[r²SCAN] HfCo5 (P6/mmm): nearest neighbours (Co–Co) = 2.36 Å, nearest neighbours (Hf–Co) = 2.73 Å
[r²SCAN] Cu2HfSi (No. 63): nearest neighbours (Cu–Si) = 2.41 Å, nearest neighbours (Hf–Si) = 2.68 Å
[r²SCAN] Pd14AgZn (No. 38): nearest neighbours (Pd–Pd) = 2.73 Å, nearest neighbours (Pd–Zn) = 2.73 Å, nearest neighbours (Pd–Ag) = 2.75 Å
[r²SCAN] HfFeIr (No. 74): nearest neighbours (Fe–Fe) = 2.44 Å, nearest neighbours (Fe–Ir) = 2.55 Å, nearest neighbours (Hf–Fe) = 2.90 Å